First-principles data

Crystal & Space group & System & Theory & Result \\
\hline
δ-tungsten mononitride & - & - & vdW-DF3-opt2 & lowest optical phonon at the zone centre (negative if imaginary) 470.1 cm⁻¹ \\
PbVO$_{2}$ & #166 & - & DFT-r2SCAN & lowest optical phonon at the zone centre (negative if imaginary) 35.15 cm⁻¹ \\
BiSCl & P3m1 & on the lattice of BiSBr & rVV10 & lowest optical phonon at the zone centre (negative if imaginary) 91.78 cm⁻¹ \\
CsIrS2 & R-3m & - & DFT-r2SCAN & lowest optical phonon at the zone centre (negative if imaginary) 62.15 cm⁻¹; mean electronic relative permittivity 8.231; long-wavelength refractive index (mean over directions) 2.869 \\